| formula | space group | method | modulus of volume elasticity [GPa] | shear modulus [GPa] | modulus of elasticity in tension [GPa] |
|---|---|---|---|---|---|
| Au4Hg2Tl | R-3m, #166 | DFT (r2SCAN) | 59 | 7 | 20 |
| Ca2CoNiSi6 | Amm2 | DFT (r2SCAN) | 108 | 59 | 149 |
| Zr3CTe | Cmcm, #63 | DFT (r2SCAN) | 132 | 72 | 182 |
| cubic manganese hexafluorozirconate | - | r2SCAN+U | 77 | 27 | 74 |
| K2W3Mo3Se6 | P-6, #174 | r2SCAN+rVV10 | 42 | 25 | 62 |